First-principles data

La3Pt2NiSn3 intermetallic [P-62m, #189], (10-10) face, 6.6 Å film
functional: PBEsol+DMFT
Sommerfeld coefficient: 18.063 mJ/(mol K²)

CoNi2Al3 [P-3m1]
functional: PBEsol+DMFT
Sommerfeld coefficient: 12.924 mJ/(mol K²)

titanium niobium telluride (Ti2NbTe4) [C2/m, #12], +2.25% biaxial strain in the (001) plane, other dimensions held
functional: PBEsol+DMFT
Sommerfeld coefficient: 38.542 mJ/(mol K²)

vanadium aluminum nitride (V2AlN) [P6_3/mmc, #194]
functional: PBEsol+DMFT
Sommerfeld coefficient: 7.104 mJ/(mol K²)

RuPdAl2 intermetallic [P4/mmm, #123]
functional: PBEsol+DMFT
Sommerfeld coefficient: 2.012 mJ/(mol K²)

PtPd3P [C2/m]
functional: PBEsol+DMFT
Sommerfeld coefficient: 4.515 mJ/(mol K²)

ZnRhTe [F-43m], on the lattice of MnRhTe
functional: PBEsol+DMFT
Sommerfeld coefficient: 3.255 mJ/(mol K²)

V4Cr3Ru intermetallic [Pmmm, #47]
functional: PBEsol+DMFT
Sommerfeld coefficient: 12.040 mJ/(mol K²)

beta-V2N [P-31m]
functional: PBEsol+DMFT
Sommerfeld coefficient: 5.022 mJ/(mol K²)

Co3GeSi2 [P-3m1, #164]
functional: PBEsol+DMFT
Sommerfeld coefficient: 21.828 mJ/(mol K²)

holmium cobalt boride (HoCo3B2) [P6/mmm, #191], +1.5% uniaxial strain along [11-20]
functional: PBEsol+DMFT
Sommerfeld coefficient: 8.964 mJ/(mol K²)

WMo2Co2 [I4mm], (100) surface, 10.8 Å film
functional: PBEsol+DMFT
Sommerfeld coefficient: 38.295 mJ/(mol K²)